Calculated properties

We ran r2SCAN+U on Ba4FeRe2O12 [C2/m] and found that its net magnetic moment is 0.00 μB/formula unit.
We ran DFT (r2SCAN) on Sc2MgIr3 [Cmmm] and found that its magnetic moment per formula unit is 0.00 μB.
We ran DFT-PBE on ThUAl6 [Fm-3m] and found that its total magnetization per formula unit is 2.71 μB.
We ran r2SCAN+U on Cu2ScO4 [C2/c] and found that its net magnetic moment is 0.00 μB per formula unit.
We ran DFT (r2SCAN) on Cu2RuWO6 [P2/c] (remark: the magnetic order is undecided) and found that its total spin moment is 2.0 μB per formula unit.
We ran DFT (r2SCAN) on Fe6CoSi [R-3m] and found that its net magnetic moment is 16.98 μB per formula unit.
We ran HSE06+D3 on C4H12CuN2O4 [P21/c] and found that its net moment per formula unit is 1.00 μB.
When MgNbTeO6 [P-31c] is calculated with DFT (r2SCAN), the magnetic moment is 1.0 μB per formula unit.